Computed values

r2SCAN predicts that Cu₂InGaSe₄ (I4̄) has a lowest optical phonon frequency at Γ (imaginary shown as negative) of 60.53 1/cm.

r2SCAN+D3(BJ)-ATM gives NaNCO (R3̄) a lowest optical phonon frequency at Γ (imaginary shown as negative) of 56.77 1/cm, an average high-frequency dielectric constant of 2.046, an orientationally averaged refractive index in the long-wavelength limit of 1.430 and a Δn (n_e − n_o) of 0.271.

LDA predicts that CrRh (P4/mmm) has a lowest optical phonon frequency at Γ (imaginary shown as negative) of 166.2 1/cm.

r2SCAN gives CuHgTlTe₃ (Cm) a lowest optical phonon frequency at Γ (imaginary shown as negative) of 25.04 1/cm, a κ_l,avg (300 K) of 1.698 W/(m K) and an average κ_L at 300 K (isotopically pure) of 1.703 W/(m K).

r2SCAN+rVV10 gives SnCdSeTe (P63mc) a lowest optical phonon frequency at Γ (imaginary shown as negative) of 14.99 1/cm.

SOGGA11 gives LaLuS2 (P4/mmm) a lowest optical phonon frequency at Γ (imaginary shown as negative) of 128.8 1/cm.

PET-OMat-S+D3(BJ) (machine-learned potential) predicts that orthorhombic Sb₂Se₃ ((100)-plane biaxial strain: -3%) has a lowest optical phonon frequency at Γ (imaginary shown as negative) of 20.67 1/cm.

MACE-MPA-0 (machine-learned potential) predicts that Hg₄ZnSSe₄ (R3m) (in the unit cell of Cd₄ZnSSe₄) has a lowest optical phonon frequency at Γ (imaginary shown as negative) of 15.62 1/cm.

HSE06 gives cubic Cs₂NaAlF₆ ((001)-plane biaxial strain: -2%) a lowest optical phonon frequency at Γ (imaginary shown as negative) of 78.80 1/cm.

PET-OMat-S (machine-learned potential) gives LaNiPd₃In (R3m) a lowest optical phonon frequency at Γ (imaginary shown as negative) of 29.97 1/cm.

r2SCAN gives MgGaTlSe₂Te₂ (C2) (strained +1.5% in shear between [001] and [010]) a lowest optical phonon frequency at Γ (imaginary shown as negative) of 50.66 1/cm.

PBEsol predicts that Cd3In3P3Se2S (Cm) has a lowest optical phonon frequency at Γ (imaginary shown as negative) of 42.88 1/cm.

GFN1-xTB (tight binding) gives SnGe7C4 (P3m1) a lowest optical phonon frequency at Γ (imaginary shown as negative) of -34.50 1/cm.

PBEsol predicts that K₃ClBr₂ (P3̄m1) has a lowest optical phonon frequency at Γ (imaginary shown as negative) of 56.51 1/cm, an average high-frequency dielectric constant of 2.546, an orientationally averaged refractive index in the long-wavelength limit of 1.596 and a Δn (n_e − n_o) of -0.003.

SevenNet-0 (machine-learned potential) predicts that Nb2Ta3 (C2/m) has a lowest optical phonon frequency at Γ (imaginary shown as negative) of 59.66 1/cm.

PET-MAD-S 1.6 (machine-learned potential) predicts that Y₂Zn₆In (P3̄m1) has a lowest optical phonon frequency at Γ (imaginary shown as negative) of 85.67 1/cm.

PBEsol predicts that Pb₂HgZn₃O₆ (P3m1) has a lowest optical phonon frequency at Γ (imaginary shown as negative) of -31.90 1/cm.

PET-OMat-S (machine-learned potential) predicts that Mg5Sn3Se8 (R-3m) has a lowest optical phonon frequency at Γ (imaginary shown as negative) of 46.77 1/cm.

HSEsol gives alpha-ThSi2-type LaGe₂ (I4₁/amd) a lowest optical phonon frequency at Γ (imaginary shown as negative) of 67.29 1/cm.

PBEsol predicts that Ti₃Mo₂Pt (P4/mmm) (under 4 GPa) has a lowest optical phonon frequency at Γ (imaginary shown as negative) of 70.87 1/cm.

r2SCAN+rVV10 gives 2H-WTe2 (P63/mmc) (+1.6% uniaxial strain along [0001]) a lowest optical phonon frequency at Γ (imaginary shown as negative) of 19.24 1/cm.

PET-OMAD-S (machine-learned potential) predicts that Ga2AlP2As (Imm2) has a lowest optical phonon frequency at Γ (imaginary shown as negative) of 88.86 1/cm, a κ_l,avg (300 K) of 32.03 W/(m K) and an average κ_L at 300 K (isotopically pure) of 32.72 W/(m K).

r2SCAN predicts that Ag₂CuSiSSe₃ (Cm) (in the unit cell of Ag₂CdSiSSe₃) has a lowest optical phonon frequency at Γ (imaginary shown as negative) of 47.50 1/cm.

HSE12s+SOC predicts that LiAg₂Si (Fm3̄m) has a lowest optical phonon frequency at Γ (imaginary shown as negative) of 97.09 1/cm.

optB86b-vdW gives LiSr₂AuO₄ (P4/mmm) a lowest optical phonon frequency at Γ (imaginary shown as negative) of 104.3 1/cm.

PBEsol gives K₂MgCdBi₂ (P4̄m2) a lowest optical phonon frequency at Γ (imaginary shown as negative) of 39.02 1/cm.

SevenNet-l3i5 (machine-learned potential) gives wurtzite-stannite ZnAg₂SiS₄ a lowest optical phonon frequency at Γ (imaginary shown as negative) of 31.88 1/cm.

rVV10 gives In₃GaSe₂S₂ (R3m) (under 4.5 GPa) a lowest optical phonon frequency at Γ (imaginary shown as negative) of 33.98 1/cm.

PBEsol gives HfZrV₂Si₂ (I4mm) (in the unit cell of HfZrNb₂Si₂) a lowest optical phonon frequency at Γ (imaginary shown as negative) of 114.2 1/cm.

PET-OMat-S (machine-learned potential) gives ZrNi₂Cd₃ (P6/mmm) a lowest optical phonon frequency at Γ (imaginary shown as negative) of -55.40 1/cm.

r2SCAN+rVV10 predicts that PtSnSeS₂ (C2/m) has a lowest optical phonon frequency at Γ (imaginary shown as negative) of 29.49 1/cm.

r2SCAN predicts that Nb₆Cr (C2/m) (ε_[100] = -1%, uniaxial) has a lowest optical phonon frequency at Γ (imaginary shown as negative) of 95.03 1/cm.